Calculated properties

KGdGeS4 in P21
functional: r2SCAN+rVV10
specific heat at constant volume at 298 K: 0.401 J g⁻¹ K⁻¹

(C4H8N10)Cl2·2H2O in No. 2
functional: r2SCAN+rVV10
specific heat at constant volume at 298 K: 1.07 J g⁻¹ K⁻¹

LiNiPO4 in No. 63
functional: r2SCAN+U
specific heat at constant volume at 298 K: 0.724 J g⁻¹ K⁻¹

FeInF6 in No. 163
functional: r2SCAN+U
specific heat at constant volume at 298 K: 0.587 J g⁻¹ K⁻¹

MgS2O7 in No. 2
functional: DFT (r2SCAN)
specific heat at constant volume at 298 K: 0.774 J g⁻¹ K⁻¹

RbCeS2 in No. 166
functional: r2SCAN+rVV10
specific heat at constant volume at 298 K: 0.328 J g⁻¹ K⁻¹

Ca2Zn(BO3)2 in No. 12
functional: DFT (r2SCAN)
specific heat at constant volume at 298 K: 0.710 J g⁻¹ K⁻¹

Ba4Ta2WO12 in No. 160
functional: DFT (r2SCAN)
specific heat at constant volume at 298 K: 0.295 J g⁻¹ K⁻¹

walstromite (BaCa2Si3O9)
functional: DFT (r2SCAN)
specific heat at constant volume at 298 K: 0.578 J g⁻¹ K⁻¹

Zn2GaPN4 in I-4
functional: DFT (r2SCAN)
specific heat at constant volume at 298 K: 0.461 J g⁻¹ K⁻¹

KPrF4 in No. 62
functional: DFT (r2SCAN)
specific heat at constant volume at 298 K: 0.523 J g⁻¹ K⁻¹

Sn3GeO5 in No. 4
functional: DFT (r2SCAN)
specific heat at constant volume at 298 K: 0.360 J g⁻¹ K⁻¹

AlF3 in No. 204
functional: DFT (r2SCAN)
specific heat at constant volume at 298 K: 0.879 J g⁻¹ K⁻¹

Ca2CuO3 in No. 71
functional: DFT (r2SCAN)
specific heat at constant volume at 298 K: 0.645 J g⁻¹ K⁻¹

ordered Sb2Se2.25S0.75 in No. 2
functional: r2SCAN+rVV10
specific heat at constant volume at 298 K: 0.269 J g⁻¹ K⁻¹

AgVO3 in No. 148
functional: DFT (r2SCAN)
specific heat at constant volume at 298 K: 0.467 J g⁻¹ K⁻¹

Ba4As2S in No. 122
functional: r2SCAN+rVV10
specific heat at constant volume at 298 K: 0.233 J g⁻¹ K⁻¹

Gd(SeO3)Cl in No. 62
functional: DFT (r2SCAN)
specific heat at constant volume at 298 K: 0.380 J g⁻¹ K⁻¹

La3ONS2 in No. 12
functional: DFT (r2SCAN)
specific heat at constant volume at 298 K: 0.305 J g⁻¹ K⁻¹

Sr2SiSe2S2 in No. 11
functional: r2SCAN+rVV10
specific heat at constant volume at 298 K: 0.373 J g⁻¹ K⁻¹

Tl2CS3 in C2/c
functional: r2SCAN+rVV10
specific heat at constant volume at 298 K: 0.245 J g⁻¹ K⁻¹

VOF in No. 4
functional: r2SCAN+U
specific heat at constant volume at 298 K: 0.673 J g⁻¹ K⁻¹

alpha-Cs2MoO4 in No. 62
functional: DFT (r2SCAN)
specific heat at constant volume at 298 K: 0.334 J g⁻¹ K⁻¹

Ca5SnTe6 in No. 12
functional: r2SCAN+rVV10
specific heat at constant volume at 298 K: 0.268 J g⁻¹ K⁻¹

CsNdTe2 in No. 166
functional: r2SCAN+rVV10
specific heat at constant volume at 298 K: 0.185 J g⁻¹ K⁻¹

Sr2CaO3 in No. 164
functional: DFT (r2SCAN)
specific heat at constant volume at 298 K: 0.501 J g⁻¹ K⁻¹

YPaS4 in No. 12
functional: r2SCAN+rVV10
specific heat at constant volume at 298 K: 0.306 J g⁻¹ K⁻¹

Tm2MgSe4 spinel
functional: r2SCAN+rVV10
specific heat at constant volume at 298 K: 0.246 J g⁻¹ K⁻¹

Ca2LaTaO6 in No. 7
functional: DFT (r2SCAN)
specific heat at constant volume at 298 K: 0.405 J g⁻¹ K⁻¹

La5V2O12 in No. 5
functional: r2SCAN+U
specific heat at constant volume at 298 K: 0.388 J g⁻¹ K⁻¹

Gd3ScO6 in Cmc21
functional: DFT (r2SCAN)
specific heat at constant volume at 298 K: 0.332 J g⁻¹ K⁻¹

Zn2VO(PO4)2 in No. 108
functional: r2SCAN+U
specific heat at constant volume at 298 K: 0.606 J g⁻¹ K⁻¹